Simulation summary

Q: What does MACE-MPA-0 (machine-learned potential) give for Cd2SSe (P-6m2)?
A: The volume of the conventional unit cell is 89.39 Å³ and the number of formula units Z is 1.

Q: What does r2SCAN meta-GGA give for W2CrMo3 (Amm2)?
A: The unit-cell volume is 181.0 Å³ and the number of formula units Z is 2.

Q: What does r2SCAN meta-GGA give for G-phase Hf6Co16Si7?
A: The unit cell volume is 1443 Å³ and the number of atoms in the cell is 116.

Q: What does r2SCAN meta-GGA give for Lu3ScS4 (Pm-3m)?
A: The volume of the unit cell is 151.4 Å³ and the number of formula units Z is 1.